tetragonal Mn2Mo [I4/mmm] / r²SCAN+rVV10 (remark: doubtful) / unit-cell volume (6 atoms): 85.66 Å³ / volume per atom: 14.28 Å³